{"formula": "Ba2(BO3)Br", "sg": "P-3m1, #164", "xc": "r²SCAN with HSE06 band edges", "remark": "only lower bounds", "p-type limit of EF − EV [eV]": 0.19, "n-type Fermi-level limit below the conduction band edge [eV]": 0.14}
{"formula": "Zr4C3N", "sg": "R-3m", "xc": "DFT (r2SCAN)", "net magnetization [μB per atom]": 0.00}
{"formula": "Ir4Pt", "sg": "I4/m, #87", "xc": "DFT (r2SCAN)", "a [angstrom]": 6.107, "unit-cell edge length c [angstrom]": 3.863, "ρ [g/cm3]": 22.22, "average nearest-neighbor distance [angstrom]": 2.698, "average bond length from Pt to its 12 closest atoms [angstrom]": 2.739}
{"formula": "Ca3ZrSi2O9", "sg": "P21/c, #14", "case": "Ca-on-Zr antisite", "xc": "r²SCAN with HSE06 band edges", "(−/2−) charge transition level above the VBM [eV]": 1.93, "(−/2−) charge transition level below the CBM [eV]": 4.40}
{"formula": "Mg2ScCr3Se8", "sg": "R-3m, #166", "xc": "DFT (r2SCAN)", "calculated band gap [eV]": 1.35}
{"formula": "Y2CS", "sg": "P63/mmc", "xc": "r²SCAN shifted to the HSE06 gap", "long-wavelength refractive index": 3.27, "optical dielectric constant": 10.7, "RI at 589 nm": 3.15, "birefringence Δn at long wavelengths": 0.384, "birefringence value (Δn) at λ = 589 nm": 0.390, "optical absorption edge at 1 μm⁻¹ (direct transitions only) [eV]": 0.98}
{"formula": "Ti3PdAl2", "sg": "Cmmm, #65", "xc": "DFT (r2SCAN)", "maximum sphere-projected spin moment [μB]": 0.74}
{"formula": "HfTaSnC", "sg": "P-3m1", "xc": "DFT (r2SCAN)", "unscreened Drude ħω_p [eV]": 4.94, "minimum unscreened plasma energy over polarizations [eV]": 2.77, "lowest plasmon excitation energy [eV]": 18.84, "opaque-surface solar absorptance α_sol [%]": 43, "T_vis of a 10 nm film [%]": 29, "energy width ΔE of the hyperbolic window [eV]": 0.00}
{"formula": "BaAu2Ge2", "sg": "I4/mmm, #139", "xc": "DFT (r2SCAN)", "resistivity–mean free path product along the worst axis [×10⁻¹⁶ Ω m²]": 15.8}
{"formula": "C10H12N6O", "sg": "C2/c, #15", "xc": "r²SCAN+rVV10", "c-axis electron effective mass [m_0]": 3.6}
{"formula": "ordered CdTe0.5Se0.5", "sg": "I-42d, #122", "case": "F on the Te site, in the growth that favours it most", "xc": "r²SCAN+rVV10 with HSE06 band edges", "charge-state +1 formation energy (EF at the VB maximum) [eV]": 0.33, "charge-state -1 formation energy (EF at the VB maximum) [eV]": 2.90}
{"formula": "rutile TiO2", "sg": "P42/mnm, #136", "case": "O vacancy", "xc": "hybrid DFT (HSE06)", "remark": "sensitive to the host's soft mode; shallow levels aren't counted", "maximum stable charge [e]": 2, "lowest stable q [e]": 0}